First-principles data

DFT (r2SCAN) run on Nb2NiRuSn2 (I-42d, #122), T/K = 300 finished: median phonon mean free path for heat conduction = 67 nm, median speed of heat-carrying phonons = 2.8 km s⁻¹, median phonon scattering time for heat-carrying modes = 21 ps
DFT (r2SCAN) run on CaMg2TeO6 (R3, #146), T/K = 300 finished: median phonon mean free path for heat conduction = 37 nm, median speed of heat-carrying phonons = 3.8 km s⁻¹, median phonon scattering time for heat-carrying modes = 8.3 ps